Simulation summary

HSE predicts that Ru2CoNi3 (space group P3m1) has a density of electronic states g(E) within roughly 0.2 eV on either side of the Fermi level of 0.363 states/eV per atom, a spin polarization near the Fermi level of 1.85 % and a max. atomic spin moment ms of 2.157 Bohr magnetons.
r²SCAN gives Sc4P2SeS (space group I-4m2) a reflectance at a wavelength of 450 nm of 29 %, a reflectance at a wavelength of 550 nm of 26 %, a reflectance at a wavelength of 633 nm of 21 % and a reflectance at a wavelength of 650 nm of 21 %.
r²SCAN predicts that CrTiO4(SO4) (space group P1) has a hydrostatic pressure coefficient of the energy gap of 44.8 meV/GPa, a calculated volume deformation potential of the band gap aV of -1.52 eV, a calculated logarithmic volume derivative of the minimum direct bandgap of -1.48 eV and a hydrostatic bulk modulus of 33.9 GPa.
HSE predicts that PaRuP (space group P-6m2) has a calculated fundamental gap including spin–orbit effects of 0.00 eV.
HSE predicts that the O 1s core level of Sr4PdO6 (space group R-3c) has a binding energy relative to the valence band maximum of 526.31 eV.
r²SCAN predicts that a Pr2O2Te(001) slab (space group I4/mmm) (terminated by a half layer of Te over Pr, from the bulk band edges) (remark: 4f levels left out) has a valence band maximum below the vacuum level of 6.2 eV.
r2SCAN and r2SCAN+rVV10 predicts that ordered Mg0.5Zn0.5Se (space group I-42d) has a maximum Pockels coefficient r_max of 1.58 pm/V, a maximum electro-optic figure of merit n³r of 18.6 pm/V and a largest n³r divided by the dielectric constant along the field of 2.37 pm/V.
r²SCAN predicts that Dy2S3 (space group Pnma) (at 600 K) has an a-axis κph within one 100 nm crystallite of 0.97 W/m-K, a b-axis lattice thermal conductivity of a single 100 nm grain of 1.7 W/m-K and a c-axis lattice thermal conductivity of a single 100 nm grain of 0.85 W/m-K.